Calculated properties

- Li16Nb2ON8 (No. 148): DFT-r2SCAN stiffness coefficient c15 21.3 GPa
- BaAl4S7 (Pmn21): DFT-r2SCAN stiffness coefficient c11 59.1 GPa, stiffness coefficient c12 22.1 GPa, stiffness coefficient c13 17.3 GPa, stiffness coefficient c22 73.0 GPa, stiffness coefficient c23 15.2 GPa, stiffness coefficient c33 77.8 GPa
- La3FeC4 (No. 12): DFT-r2SCAN stiffness coefficient c11 237 GPa, stiffness coefficient c12 33.8 GPa, stiffness coefficient c13 77.0 GPa, stiffness coefficient c22 132 GPa, stiffness coefficient c23 61.0 GPa, stiffness coefficient c33 119 GPa
- Y4PtAuSe2 (No. 10): r²SCAN+rVV10 stiffness coefficient c11 128 GPa, stiffness coefficient c12 47.2 GPa, stiffness coefficient c13 63.7 GPa, stiffness coefficient c22 129 GPa, stiffness coefficient c23 63.7 GPa, stiffness coefficient c33 126 GPa
- BaLaAgS3 (No. 62): r²SCAN+rVV10 stiffness coefficient c44 36.7 GPa, stiffness coefficient c55 16.6 GPa, stiffness coefficient c66 29.2 GPa
- Rb2TlAs (No. 11): r²SCAN+rVV10 stiffness coefficient c46 4.1 GPa
- Ni6Si5 (No. 11): DFT-r2SCAN stiffness coefficient c44 122 GPa, stiffness coefficient c55 86.6 GPa, stiffness coefficient c66 112 GPa, stiffness coefficient c15 -19.8 GPa, stiffness coefficient c25 -6.9 GPa, stiffness coefficient c35 4.3 GPa
- CoNi2Sb6 (P-31m): DFT-r2SCAN stiffness coefficient c11 191 GPa, stiffness coefficient c12 51.0 GPa, stiffness coefficient c13 67.6 GPa, stiffness coefficient c33 144 GPa, stiffness coefficient c44 91.8 GPa, stiffness coefficient c15 -14.5 GPa
- Ca3MgCu3 (No. 63): DFT-r2SCAN stiffness coefficient c44 17.4 GPa, stiffness coefficient c55 22.3 GPa, stiffness coefficient c66 26.2 GPa
- HfNiP2 (No. 129): DFT-r2SCAN stiffness coefficient c11 276 GPa, stiffness coefficient c12 103 GPa, stiffness coefficient c13 125 GPa, stiffness coefficient c33 264 GPa, stiffness coefficient c44 86.7 GPa, stiffness coefficient c66 93.9 GPa
- Zr3Ir2CuZnGa2 (No. 38): DFT-r2SCAN stiffness coefficient c44 78.1 GPa, stiffness coefficient c55 97.8 GPa, stiffness coefficient c66 95.9 GPa
- AgZnGaS3 (Cm): DFT-r2SCAN stiffness coefficient c46 -8.3 GPa
- Nb9Mo7 (No. 221): DFT-r2SCAN stiffness coefficient c11 369 GPa, stiffness coefficient c12 143 GPa, stiffness coefficient c44 49.8 GPa
- Pd6Pt2Bi (No. 12): DFT-r2SCAN stiffness coefficient c11 210 GPa, stiffness coefficient c12 163 GPa, stiffness coefficient c13 171 GPa, stiffness coefficient c22 212 GPa, stiffness coefficient c23 159 GPa, stiffness coefficient c33 203 GPa
- Zr2NiGeSi (C2/m): DFT-r2SCAN stiffness coefficient c46 11.3 GPa
- Cs6InAs3 (P21/m): r²SCAN+rVV10 stiffness coefficient c46 -1.2 GPa
- YAlSe3 (No. 36): r²SCAN+rVV10 stiffness coefficient c11 90.4 GPa, stiffness coefficient c12 15.5 GPa, stiffness coefficient c13 21.4 GPa, stiffness coefficient c22 35.1 GPa, stiffness coefficient c23 15.9 GPa, stiffness coefficient c33 76.3 GPa
- CdSiAsP (No. 24): DFT-r2SCAN stiffness coefficient c11 114 GPa, stiffness coefficient c12 53.5 GPa, stiffness coefficient c13 60.3 GPa, stiffness coefficient c22 116 GPa, stiffness coefficient c23 60.6 GPa, stiffness coefficient c33 98.3 GPa
- Rb2Fe(SO4)2·6H2O Tutton salt: r²SCAN+U stiffness coefficient c44 9.5 GPa, stiffness coefficient c55 14.0 GPa, stiffness coefficient c66 6.9 GPa, stiffness coefficient c15 -6.6 GPa, stiffness coefficient c25 1.1 GPa, stiffness coefficient c35 -3.3 GPa
- C4H4CdN6S4 (No. 15): r²SCAN+rVV10 stiffness coefficient c44 8.7 GPa, stiffness coefficient c55 10.8 GPa, stiffness coefficient c66 2.6 GPa, stiffness coefficient c15 1.2 GPa, stiffness coefficient c25 1.8 GPa, stiffness coefficient c35 3.4 GPa
- La4GaPS2 (No. 10): r²SCAN+rVV10 stiffness coefficient c46 21.2 GPa
- CaYGaGe (Amm2): DFT-r2SCAN stiffness coefficient c11 133 GPa, stiffness coefficient c12 35.8 GPa, stiffness coefficient c13 29.3 GPa, stiffness coefficient c22 109 GPa, stiffness coefficient c23 37.2 GPa, stiffness coefficient c33 118 GPa
- V3Si2 (No. 127): DFT-r2SCAN stiffness coefficient c11 352 GPa, stiffness coefficient c12 110 GPa, stiffness coefficient c13 106 GPa, stiffness coefficient c33 293 GPa, stiffness coefficient c44 147 GPa, stiffness coefficient c66 140 GPa
- AgBiF4 (No. 123): DFT-r2SCAN stiffness coefficient c11 142 GPa, stiffness coefficient c12 69.4 GPa, stiffness coefficient c13 53.7 GPa, stiffness coefficient c33 105 GPa, stiffness coefficient c44 17.5 GPa, stiffness coefficient c66 34.0 GPa
- TlNdTe2 (No. 166): r²SCAN+rVV10 stiffness coefficient c11 60.9 GPa, stiffness coefficient c12 16.4 GPa, stiffness coefficient c13 24.7 GPa, stiffness coefficient c33 53.4 GPa, stiffness coefficient c44 29.1 GPa, stiffness coefficient c14 12.9 GPa
- Ca2Ir2InSn3 (No. 8): DFT-r2SCAN stiffness coefficient c11 121 GPa, stiffness coefficient c12 49.4 GPa, stiffness coefficient c13 50.3 GPa, stiffness coefficient c22 153 GPa, stiffness coefficient c23 85.9 GPa, stiffness coefficient c33 121 GPa
- Eu3GaP3 (No. 64): r²SCAN+rVV10 stiffness coefficient c44 32.3 GPa, stiffness coefficient c55 27.1 GPa, stiffness coefficient c66 27.5 GPa
- La3FeSn3 (No. 12): DFT-r2SCAN stiffness coefficient c46 -0.1 GPa
- Ni2ScGeO6 (No. 1): r²SCAN+U stiffness coefficient c44 96.5 GPa, stiffness coefficient c55 97.8 GPa, stiffness coefficient c66 97.1 GPa, stiffness coefficient c14 3.1 GPa, stiffness coefficient c15 10.0 GPa, stiffness coefficient c16 10.8 GPa
- ZrNiRhIr (Pmmm): DFT-r2SCAN stiffness coefficient c11 325 GPa, stiffness coefficient c12 165 GPa, stiffness coefficient c13 192 GPa, stiffness coefficient c22 332 GPa, stiffness coefficient c23 151 GPa, stiffness coefficient c33 342 GPa
- eta-Ti4Fe2O: DFT-r2SCAN stiffness coefficient c11 313 GPa, stiffness coefficient c12 82.5 GPa, stiffness coefficient c44 101 GPa
- C11H11NO3 (No. 2): r²SCAN+rVV10 stiffness coefficient c11 25.1 GPa, stiffness coefficient c12 13.3 GPa, stiffness coefficient c13 6.5 GPa, stiffness coefficient c22 20.4 GPa, stiffness coefficient c23 11.8 GPa, stiffness coefficient c33 26.2 GPa